Q: What does r²SCAN give for Sc2Mg (Cmcm) (remark: the magnetic order is undecided)?
A: The net magnetization is 0.3 μ_B/atom.

Task: estimate the optB86b-vdW result for AgSe (C2/m).
Answer: net magnetization 0.0 μ_B/atom

Task: estimate the r2SCAN+rVV10 result for CoPt2Ni (100) (I4/mmm) (9.4 Å slab).
Answer: net magnetization 1.0 μ_B/atom

Task: estimate the r²SCAN result for NiSbF (Pmn21).
Answer: net magnetization 0.0 μ_B/atom